DFT results

optPBE-vdW gives Pd₂Mn (C2/m) a cell volume of 181.6 Å³, a number of atoms in the cell of 12 and a volume per atom of 15.13 Å³.